## MoTeSe/PtSSe vdW heterojunction
r²SCAN+rVV10 results
binding energy per unit area: 16.13 meV Å⁻²
interlayer separation: 3.477 Å
interface dipole energy: 0.03 eV

## MgI2/PbFI vdW heterojunction
r²SCAN+rVV10 results
binding energy per unit area: 9.01 meV Å⁻²
interlayer separation: 3.82 Å
interface dipole energy: -0.0428 eV

## MoTeS on MoSTe
r²SCAN+rVV10 results
remark: unreliable, as it has next to no gap
binding energy per unit area: 18.5 meV Å⁻²
interlayer separation: 3.61 Å
interface dipole energy: 0.439 eV

## ZrNBr/HfS3 vdW heterojunction
r²SCAN+rVV10 results
binding energy per unit area: 15.20 meV Å⁻²
interlayer separation: 3.43 Å
interface dipole energy: 0.018 eV

## Mo0.25W0.75Se2 on SnSe2
r²SCAN+rVV10 results
binding energy per unit area: 15.11 meV Å⁻²
interlayer separation: 3.512 Å
interface dipole energy: -0.021 eV

## HfS3/Bi2Te2S vdW heterojunction
r²SCAN+rVV10 results
binding energy per unit area: 15.35 meV Å⁻²
interlayer separation: 3.537 Å
interface dipole energy: -0.037 eV

## PtTeS/WSTe vdW heterojunction
r²SCAN+rVV10 results
remark: unreliable, as it has next to no gap
binding energy per unit area: 19.38 meV Å⁻²
interlayer separation: 3.491 Å